DFT results

Ti2V4As3N3 in C2/c was studied in r2SCAN meta-GGA, where its number of electrons in occupied 3d states per Ti atom equals 2.7, its titanium 3d band centre (filled states only, Fermi level at zero) equals -3.37 eV, its number of electrons in occupied 3d states per V atom equals 3.8, its vanadium 3d band centre (filled states only, Fermi level at zero) equals -2.68 eV, its number of electrons in occupied 4s states per As atom equals 1.6 and its arsenic 4s band centre (filled states only, Fermi level at zero) equals -12.03 eV. triclinic C7H14ClN10NdO6 in #2 was studied in r²SCAN+rVV10, where its number of electrons in occupied 5d states per Nd atom equals 1.2, its DOS-weighted average of E − E_VBM over occupied Nd 5d states equals -3.86 eV, its number of electrons in occupied 2p states per C atom equals 2.3, its DOS-weighted average of E − E_VBM over occupied C 2p states equals -5.89 eV, its number of electrons in occupied 2p states per O atom equals 4.7 and its DOS-weighted average of E − E_VBM over occupied O 2p states equals -3.64 eV. orthorhombic Sb1 Sn3 Ti12 in #47 was studied in r2SCAN meta-GGA, where its number of electrons in occupied 5s states per Sb atom equals 1.5, its antimony 5s band centre (filled states only, Fermi level at zero) equals -10.72 eV, its number of electrons in occupied 5p states per Sb atom equals 3.8 and its antimony 5p band centre (filled states only, Fermi level at zero) equals -4.12 eV. orthorhombic Ac1 K2 O5 Rh1 in #71 was studied in r2SCAN meta-GGA, where its number of electrons in occupied 3p states per K atom equals 5.9, its potassium 3p band centre (filled states only, Fermi level at zero) equals -12.87 eV, its number of electrons in occupied 4d states per Rh atom equals 6.7, its rhodium 4d band centre (filled states only, Fermi level at zero) equals -4.39 eV, its number of electrons in occupied 6d states per Ac atom equals 1.0 and its actinium 6d band centre (filled states only, Fermi level at zero) equals -2.88 eV. Within r2SCAN meta-GGA, ScRh6P4 in P-6 is found to have a number of electrons in occupied 3d states per Sc atom of 1.8, a scandium 3d band centre (filled states only, Fermi level at zero) of -2.98 eV, a number of electrons in occupied 4d states per Rh atom of 8.2, a rhodium 4d band centre (filled states only, Fermi level at zero) of -3.39 eV, a number of electrons in occupied 3p states per P atom of 3.4 and a phosphorus 3p band centre (filled states only, Fermi level at zero) of -5.47 eV. Within r2SCAN meta-GGA, monoclinic Ag1 Au5 In1 in #15 is found to have a number of electrons in occupied 5p states per In atom of 2.3 and an indium 5p band centre (filled states only, Fermi level at zero) of -3.96 eV. Within r²SCAN+rVV10, Ba2Sr4Sb3F2 in I4/mmm is found to have a number of electrons in occupied 2p states per F atom of 5.8 and a fluorine 2p band centre (filled states only, Fermi level at zero) of -8.53 eV. rhombohedral Fe1 Ru3 Sc2 in #166 was studied in r2SCAN meta-GGA, where its number of electrons in occupied 3d states per Sc atom equals 1.8, its scandium 3d band centre (filled states only, Fermi level at zero) equals -2.04 eV, its number of electrons in occupied 3d states per Fe atom equals 6.6, its iron 3d band centre (filled states only, Fermi level at zero) equals -3.00 eV, its number of electrons in occupied 4d states per Ru atom equals 7.4 and its ruthenium 4d band centre (filled states only, Fermi level at zero) equals -2.73 eV. CuS in P63mc was studied in r2SCAN meta-GGA, where its number of electrons in occupied 3d states per Cu atom equals 9.5, its copper 3d band centre (filled states only, Fermi level at zero) equals -2.72 eV, its number of electrons in occupied 3p states per S atom equals 4.8 and its sulfur 3p band centre (filled states only, Fermi level at zero) equals -3.50 eV. tetragonal Ca5 In1 in #123 was studied in r2SCAN meta-GGA, where its number of electrons in occupied 5s states per In atom equals 1.7, its indium 5s band centre (filled states only, Fermi level at zero) equals -5.19 eV, its number of electrons in occupied 5p states per In atom equals 3.1 and its indium 5p band centre (filled states only, Fermi level at zero) equals -1.39 eV. Cs4SrMg3F12 in R-3m was studied in r2SCAN meta-GGA, where its number of electrons in occupied 5p states per Cs atom equals 5.9, its DOS-weighted average of E − E_VBM over occupied Cs 5p states equals -4.45 eV, its number of electrons in occupied 2p states per F atom equals 5.8 and its DOS-weighted average of E − E_VBM over occupied F 2p states equals -0.93 eV. monoclinic ordered RuTe1.5Se0.5 in #6 was studied in r²SCAN+rVV10, where its number of electrons in occupied 4d states per Ru atom equals 7.3, its ruthenium 4d band centre (filled states only, Fermi level at zero) equals -3.13 eV, its number of electrons in occupied 5s states per Te atom equals 1.8, its tellurium 5s band centre (filled states only, Fermi level at zero) equals -12.15 eV, its number of electrons in occupied 5p states per Te atom equals 4.0 and its tellurium 5p band centre (filled states only, Fermi level at zero) equals -3.96 eV. Within r2SCAN meta-GGA, orthorhombic Ga1 La4 Pt3 in #25 is found to have a number of electrons in occupied 4s states per Ga atom of 1.2, a gallium 4s band centre (filled states only, Fermi level at zero) of -6.06 eV, a number of electrons in occupied 4p states per Ga atom of 2.1 and a gallium 4p band centre (filled states only, Fermi level at zero) of -1.68 eV. Within r2SCAN meta-GGA, Ni3RhIr2 in Fddd is found to have a number of electrons in occupied 3d states per Ni atom of 8.8, a nickel 3d band centre (filled states only, Fermi level at zero) of -2.02 eV, a number of electrons in occupied 4d states per Rh atom of 8.2, a rhodium 4d band centre (filled states only, Fermi level at zero) of -3.41 eV, a number of electrons in occupied 5d states per Ir atom of 7.9 and an iridium 5d band centre (filled states only, Fermi level at zero) of -3.93 eV. triclinic C24H36N2O4S2 in #2 was studied in r²SCAN+rVV10, where its number of electrons in occupied 2p states per N atom equals 3.5, its DOS-weighted average of E − E_VBM over occupied N 2p states equals -4.00 eV, its number of electrons in occupied 3p states per S atom equals 1.5 and its DOS-weighted average of E − E_VBM over occupied S 3p states equals -6.97 eV. Ti4Ga5Al in P4/m was studied in r2SCAN meta-GGA, where its number of electrons in occupied 3d states per Ti atom equals 3.0, its titanium 3d band centre (filled states only, Fermi level at zero) equals -1.58 eV, its number of electrons in occupied 4s states per Ga atom equals 1.1, its gallium 4s band centre (filled states only, Fermi level at zero) equals -6.95 eV, its number of electrons in occupied 4p states per Ga atom equals 2.3 and its gallium 4p band centre (filled states only, Fermi level at zero) equals -3.51 eV. Within r²SCAN+rVV10, monoclinic Cr1 P2 Rb1 S4 Se3 in #5 is found to have a number of electrons in occupied 4p states per Rb atom of 6.0, a DOS-weighted average of E − E_VBM over occupied Rb 4p states of -10.33 eV, a number of electrons in occupied 3d states per Cr atom of 4.7, a DOS-weighted average of E − E_VBM over occupied Cr 3d states of -1.80 eV, a number of electrons in occupied 3p states per P atom of 2.9 and a number of electrons in occupied 4p states per Se atom of 4.4. Within r2SCAN meta-GGA, rhombohedral Au2 Mg4 Ni1 in #166 is found to have a number of electrons in occupied 3d states per Ni atom of 9.1, a nickel 3d band centre (filled states only, Fermi level at zero) of -1.31 eV, a number of electrons in occupied 5d states per Au atom of 9.8 and a gold 5d band centre (filled states only, Fermi level at zero) of -5.20 eV. monoclinic As1 Cr1 O5 in #14 was studied in r²SCAN+U+rVV10, where its number of electrons in occupied 2p states per O atom equals 4.8 and its DOS-weighted average of E − E_VBM over occupied O 2p states equals -3.08 eV. C45H27EuO6 in P1 was studied in r²SCAN+rVV10, where its number of electrons in occupied 2p states per C atom equals 2.7, its carbon 2p band centre (filled states only, Fermi level at zero) equals -5.30 eV, its number of electrons in occupied 2p states per O atom equals 4.6 and its oxygen 2p band centre (filled states only, Fermi level at zero) equals -4.25 eV. Within r²SCAN+U, monoclinic Al2 O9 V4 in #15 is found to have a number of electrons in occupied 3p states per Al atom of 0.6, a DOS-weighted average of E − E_VBM over occupied Al 3p states of -6.05 eV, a number of electrons in occupied 3d states per V atom of 3.1, a DOS-weighted average of E − E_VBM over occupied V 3d states of -2.52 eV, a number of electrons in occupied 2p states per O atom of 5.1 and a DOS-weighted average of E − E_VBM over occupied O 2p states of -4.69 eV. tetragonal Ba1 La2 O2 in #139 was studied in r²SCAN+rVV10, where its number of electrons in occupied 2p states per O atom equals 4.7 and its oxygen 2p band centre (filled states only, Fermi level at zero) equals -5.41 eV. Within r2SCAN meta-GGA, rhombohedral Ag1 Au1 Ba6 Pt2 in #146 is found to have a number of electrons in occupied 5p states per Ba atom of 6.0, a barium 5p band centre (filled states only, Fermi level at zero) of -14.21 eV, a number of electrons in occupied 5d states per Pt atom of 9.5, a platinum 5d band centre (filled states only, Fermi level at zero) of -2.83 eV, a number of electrons in occupied 4d states per Ag atom of 9.9 and a silver 4d band centre (filled states only, Fermi level at zero) of -4.99 eV. RhPd2Pt in P4/mmm was studied in r2SCAN meta-GGA, where its number of electrons in occupied 4d states per Rh atom equals 8.1, its rhodium 4d band centre (filled states only, Fermi level at zero) equals -2.68 eV, its number of electrons in occupied 4d states per Pd atom equals 9.2, its palladium 4d band centre (filled states only, Fermi level at zero) equals -2.97 eV, its number of electrons in occupied 5d states per Pt atom equals 9.0 and its platinum 5d band centre (filled states only, Fermi level at zero) equals -2.97 eV.